1. Ca2BiScO6 (P21/c), evaluated at temperature T = 300 K: DFT-r2SCAN cubic forces at classical thermal displacements percent of harmonic 16, four phonon percent of heat carrying phonons scattering 13, tunnelling percent of conductivity 13
2. Mn3TiSe6 (R3), evaluated at temperature T = 300 K: DFT-r2SCAN cubic forces at classical thermal displacements percent of harmonic 23, four phonon percent of heat carrying phonons scattering 6, tunnelling percent of conductivity 14
3. Cr2Se3S (P3m1), at 600 K: r2SCAN+rVV10 cubic forces at classical thermal displacements percent of harmonic 23, four phonon percent of heat carrying phonons scattering 9, tunnelling percent of conductivity 0.00
4. CaH2P2O7 (C2/c), evaluated at temperature T = 300 K: DFT-r2SCAN cubic forces at classical thermal displacements percent of harmonic 14
5. CrSnSbO6 (P42nm), at 600 K: r2SCAN+U cubic forces at classical thermal displacements percent of harmonic 18, four phonon percent of heat carrying phonons scattering 6, tunnelling percent of conductivity 4
6. TaOF3 (Cmcm), evaluated at temperature T = 300 K: r2SCAN+rVV10 cubic forces at classical thermal displacements percent of harmonic 16, four phonon percent of heat carrying phonons scattering 17, tunnelling percent of conductivity 8
7. Hf3O3N2 (Cm), evaluated at temperature T = 600 K: DFT-r2SCAN cubic forces at classical thermal displacements percent of harmonic 17, four phonon percent of heat carrying phonons scattering 9, tunnelling percent of conductivity 8
8. La2MnZrS6 (P21/c), evaluated at temperature T = 600 K: DFT-r2SCAN cubic forces at classical thermal displacements percent of harmonic 26, four phonon percent of heat carrying phonons scattering 17, tunnelling percent of conductivity 38
9. VO2F (Cc), at 300 K: DFT-r2SCAN cubic forces at classical thermal displacements percent of harmonic 15, four phonon percent of heat carrying phonons scattering 10, tunnelling percent of conductivity 10
10. MnGeTeO6 (P-31c), at 600 K: r2SCAN+U cubic forces at classical thermal displacements percent of harmonic 17, four phonon percent of heat carrying phonons scattering 10, tunnelling percent of conductivity 9
11. NiCo(TeO3)2 (C2), evaluated at temperature T = 600 K: r2SCAN+U cubic forces at classical thermal displacements percent of harmonic 23, four phonon percent of heat carrying phonons scattering 20, tunnelling percent of conductivity 25
12. RbBe2PH2 (Cmcm), at 600 K: DFT-r2SCAN cubic forces at classical thermal displacements percent of harmonic 28, four phonon percent of heat carrying phonons scattering 19, tunnelling percent of conductivity 8
13. Pd3Si (Pnma), at 600 K: DFT-r2SCAN cubic forces at classical thermal displacements percent of harmonic 29, four phonon percent of heat carrying phonons scattering 16, tunnelling percent of conductivity 24
14. ScPSe4 (C2/m), evaluated at temperature T = 600 K: r2SCAN+rVV10 cubic forces at classical thermal displacements percent of harmonic 26, four phonon percent of heat carrying phonons scattering 20, tunnelling percent of conductivity 17
15. Ba4SiAs4 (P-43n), evaluated at temperature T = 600 K: r2SCAN+rVV10 cubic forces at classical thermal displacements percent of harmonic 29, four phonon percent of heat carrying phonons scattering 5, tunnelling percent of conductivity 33
16. Na2BeF4 (P21/c), evaluated at temperature T = 300 K: DFT-r2SCAN cubic forces at classical thermal displacements percent of harmonic 21, four phonon percent of heat carrying phonons scattering 15, tunnelling percent of conductivity 39
17. Cs5GeAs3 (Pnma), evaluated at temperature T = 300 K: r2SCAN+rVV10 cubic forces at classical thermal displacements percent of harmonic 25, four phonon percent of heat carrying phonons scattering 13, tunnelling percent of conductivity 42
18. NaNbO2 (P63/mmc), evaluated at temperature T = 300 K: DFT-r2SCAN cubic forces at classical thermal displacements percent of harmonic 12, four phonon percent of heat carrying phonons scattering 6, tunnelling percent of conductivity 0.00
19. defect chalcopyrite HgAl2Se4, evaluated at temperature T = 600 K: DFT-r2SCAN cubic forces at classical thermal displacements percent of harmonic 27, four phonon percent of heat carrying phonons scattering 26, tunnelling percent of conductivity 12
20. CsGdHgSe3 (Cmcm), evaluated at temperature T = 300 K: r2SCAN+rVV10 cubic forces at classical thermal displacements percent of harmonic 23, four phonon percent of heat carrying phonons scattering 15, tunnelling percent of conductivity 8